PET-MAD-S 1.6 (machine-learned potential) gives SnPb6Te7 (space group R-3m, no. 166) a cell volume (hexagonal axes, Z = 3) of 1462 Å³.
DFT-LDA gives Pd2NpSi2 (space group I4/mmm, no. 139) (remark: not the ground state) a cell volume (Z = 2) of 161.2 Å³ and a volume per atom of 16.12 Å³.
DFT (PBE) predicts that Cs5GdS4 (space group R3) has a cell volume (hexagonal axes) of 1588 Å³ and a number of formula units Z of 3.
DFT (PBEsol) predicts that PbSnHf4As6 (space group I-42m, no. 121) has a cell volume (24 atoms) of 478.8 Å³.